Compound & Symmetry & Method & Remark & Result \\
\hline
Al2 C1 Mn3 & P4132 & DFT-r2SCAN & - & total magnetic moment 0.00 μB/formula unit \\
Al1 N4 Sc3 & P-43m & DFT-r2SCAN & - & magnetic moment per formula unit 0.00 μB \\
O7 Rh2 W1 & P21 & r²SCAN+rVV10 & the magnetic order is undecided & total magnetic moment 1.6 μB per formula unit \\
Na2Mn3I8 & R-3m & r²SCAN+U & - & net magnetic moment 0.00 μB per formula unit \\
Bi1 In1 Sn1 & Pnma & DFT-PBEsol & - & net moment per formula unit 0.00 μB \\
Co1 Mn1 S2 & I-42d & DFT-r2SCAN & - & total spin moment 2.0 μB per formula unit \\
Mn1 P5 Si1 & P1 & DFT-PBEsol & - & net moment 0.00 μB/formula unit \\
F6 Lu1 Rb3 & P21/c & DFT-r2SCAN & - & magnetic moment 0.00 μB per formula unit \\
TmCrTeO6 & P-31c & r²SCAN+U & 4f moments left out & total spin moment per formula unit 0.00 μB \\
Nb2 S5 Se3 V2 & Pm & HSE06+D3(BJ) & another spin order may be lower & net magnetic moment 3.65 μB/formula unit \\
As1 Rh1 Sb1 & P21/c & DFT-r2SCAN & - & magnetic moment per formula unit 0.00 μB \\
Mn2VGa & Fm-3m & DFT-r2SCAN & - & magnetic moment per formula unit 4.4 μB \\